Calculated properties

- TiNb2C2 (space group C2/c): DFT (r2SCAN) work of adhesion to Ru(0001) by r2SCAN 3.48 J/m², energy of the interface with Ru(0001) by r2SCAN 1.66 J/m², wetting ratio with Ru(0001) by r2SCAN 0.618